When amorphous barium aluminum silicon boron oxynitride (Al/(Ba+Al+Si+B) = 0.33, Si/(Ba+Al+Si+B) = 0.18, B/(Ba+Al+Si+B) = 0.1, N/(N+O) = 0.34) is calculated with r2SCAN meta-GGA (remark: a learned potential made the glass), the static dielectric constant is 11.9.